| Formula | Space group | Theory | Result |
|---|---|---|---|
| Ba4Bi2O | I4mm, no. 107 | r2SCAN+rVV10 and r2SCAN | electron Fröhlich coupling constant 0.909; electron polaron binding energy 17 meV; electron-polaron mass m_pol 0.25 m₀; valence-band Fröhlich constant 1.12; Eb (hole polaron) 22 meV; m_pol (holes) 0.40 m₀ |
| La2SeS2 | P-3m1, no. 164 | r2SCAN+rVV10 and r2SCAN | electron Fröhlich coupling constant 1.70; electron polaron binding energy 53 meV; electron-polaron mass m_pol 0.96 m₀; valence-band Fröhlich constant 1.49; Eb (hole polaron) 47 meV; m_pol (holes) 0.71 m₀ |
| Zn4TeSe2S | I-42m, no. 121 | DFT-r2SCAN | electron Fröhlich coupling constant 0.375; electron polaron binding energy 12 meV; electron-polaron mass m_pol 0.15 m₀; valence-band Fröhlich constant 0.735; Eb (hole polaron) 24 meV; average energy of the polar longitudinal-optic modes 32 meV |
| LiAg3O2 | Ibam, no. 72 | DFT-r2SCAN | electron Fröhlich coupling constant 0.759; electron polaron binding energy 38 meV; electron-polaron mass m_pol 1.3 m₀; valence-band Fröhlich constant 0.594; Eb (hole polaron) 30 meV; m_pol (holes) 0.70 m₀ |
| Ca2La3Sb3O14 | R-3m | DFT-r2SCAN | electron Fröhlich coupling constant 1.99; electron polaron binding energy 124 meV; electron-polaron mass m_pol 0.64 m₀; average energy of the polar longitudinal-optic modes 60 meV |
| SeS | C2, no. 5 | r2SCAN+rVV10 and r2SCAN | electron Fröhlich coupling constant 0.088; electron polaron binding energy 1.9 meV; electron-polaron mass m_pol 0.64 m₀; valence-band Fröhlich constant 0.096; Eb (hole polaron) 2.0 meV; m_pol (holes) 0.85 m₀ |
| half-Heusler ZrPdSn | - | DFT-r2SCAN | electron Fröhlich coupling constant 0.179; electron polaron binding energy 4.8 meV; electron-polaron mass m_pol 0.59 m₀; valence-band Fröhlich constant 0.214; Eb (hole polaron) 5.7 meV; m_pol (holes) 0.90 m₀ |
| TlHoSe2 | R-3m, no. 166 | r2SCAN+rVV10 and r2SCAN | electron Fröhlich coupling constant 1.85; electron polaron binding energy 37 meV; electron-polaron mass m_pol 0.87 m₀; valence-band Fröhlich constant 1.22; Eb (hole polaron) 25 meV; m_pol (holes) 0.33 m₀ |
| 2H-WS2 | - | r2SCAN+rVV10 and r2SCAN | electron Fröhlich coupling constant 0.002; electron polaron binding energy 0.094 meV; electron-polaron mass m_pol 0.61 m₀; valence-band Fröhlich constant 0.002; Eb (hole polaron) 0.10 meV; m_pol (holes) 0.69 m₀ |
| Ca2AlRhO5 | Cmc21 | DFT-r2SCAN | electron Fröhlich coupling constant 2.64; electron polaron binding energy 177 meV; electron-polaron mass m_pol 2.8 m₀; valence-band Fröhlich constant 3.37; Eb (hole polaron) 222 meV; m_pol (holes) 5.4 m₀ |
| Sr5Cu2O8 | I4/mmm, no. 139 | DFT-r2SCAN | electron Fröhlich coupling constant 2.51; electron polaron binding energy 118 meV; electron-polaron mass m_pol 1.3 m₀; valence-band Fröhlich constant 3.41; Eb (hole polaron) 163 meV; m_pol (holes) 3.6 m₀ |
| BaO2 | C2/c, no. 15 | DFT-r2SCAN | electron Fröhlich coupling constant 3.56; electron polaron binding energy 153 meV; electron-polaron mass m_pol 1.8 m₀; valence-band Fröhlich constant 7.62; average energy of the polar longitudinal-optic modes 41 meV |
| BaCaTe2 | R-3m, no. 166 | r2SCAN+rVV10 and r2SCAN | electron Fröhlich coupling constant 1.39; electron polaron binding energy 31 meV; electron-polaron mass m_pol 0.49 m₀; valence-band Fröhlich constant 1.43; Eb (hole polaron) 32 meV; m_pol (holes) 0.55 m₀ |
| La2MgTiO6 | P2_1/c, no. 14 | DFT-r2SCAN | electron Fröhlich coupling constant 4.01; electron polaron binding energy 300 meV; valence-band Fröhlich constant 3.74; Eb (hole polaron) 280 meV; average energy of the polar longitudinal-optic modes 71 meV |
| Ba2Cu2ZrS5 | C2/m, no. 12 | DFT-r2SCAN | electron Fröhlich coupling constant 1.71; electron polaron binding energy 45 meV; electron-polaron mass m_pol 0.82 m₀; valence-band Fröhlich constant 1.82; Eb (hole polaron) 47 meV; m_pol (holes) 1.0 m₀ |
| C2H3CuN4 | P2_1/c, no. 14 | r2SCAN+rVV10 and r2SCAN | electron Fröhlich coupling constant 1.22; electron polaron binding energy 68 meV; electron-polaron mass m_pol 2.0 m₀; average energy of the polar longitudinal-optic modes 55 meV |
| langasite-type Ba3Ga3NbSi2O14 | - | DFT-r2SCAN | electron Fröhlich coupling constant 4.41; electron polaron binding energy 268 meV; valence-band Fröhlich constant 8.64; average energy of the polar longitudinal-optic modes 57 meV |
| TaCoGe | F-43m, no. 216 | DFT-r2SCAN | electron Fröhlich coupling constant 0.403; electron polaron binding energy 17 meV; electron-polaron mass m_pol 1.6 m₀; valence-band Fröhlich constant 0.365; Eb (hole polaron) 16 meV; m_pol (holes) 1.3 m₀ |
| MgInAlS4 | I-4 | DFT-r2SCAN | electron Fröhlich coupling constant 0.962; electron polaron binding energy 39 meV; electron-polaron mass m_pol 0.38 m₀; average energy of the polar longitudinal-optic modes 40 meV |
| Sn2GeF6 | P-1, no. 2 | DFT-r2SCAN | electron Fröhlich coupling constant 5.46; electron polaron binding energy 221 meV; valence-band Fröhlich constant 6.91; average energy of the polar longitudinal-optic modes 37 meV |
| InAlWO6 | P-31c, no. 163 | DFT-r2SCAN | electron Fröhlich coupling constant 2.58; electron polaron binding energy 190 meV; electron-polaron mass m_pol 1.9 m₀; valence-band Fröhlich constant 3.97; Eb (hole polaron) 304 meV; average energy of the polar longitudinal-optic modes 71 meV |
| CaSi2B2O8 | P-1, no. 2 | DFT-r2SCAN | electron Fröhlich coupling constant 3.29; electron polaron binding energy 289 meV; electron-polaron mass m_pol 2.0 m₀; valence-band Fröhlich constant 6.46; average energy of the polar longitudinal-optic modes 83 meV |
| PON | I212121 | DFT-r2SCAN | electron Fröhlich coupling constant 1.54; electron polaron binding energy 187 meV; electron-polaron mass m_pol 1.0 m₀; valence-band Fröhlich constant 2.68; Eb (hole polaron) 329 meV; m_pol (holes) 3.8 m₀ |
| Ca3Ge2P4 | P21/c | DFT-r2SCAN | electron Fröhlich coupling constant 0.720; electron polaron binding energy 27 meV; electron-polaron mass m_pol 0.77 m₀; valence-band Fröhlich constant 0.728; Eb (hole polaron) 27 meV; m_pol (holes) 0.76 m₀ |